Simulation summary

With r2SCAN with spin-orbit coupling, we obtain for Ag3SeI (space group Cc) a valence-band-edge spin splitting calculated with r²SCAN of 129 meV, a r²SCAN spin-splitting energy ΔE at the CBM of 4 meV, an α$_R$ (CBM, r2SCAN) of 0.34 eV Å, a r²SCAN single-axis weight of the spin polarisation at the bottom of the conduction band of 61 % and a valence-band-edge valley splitting calculated with r²SCAN of 129 meV.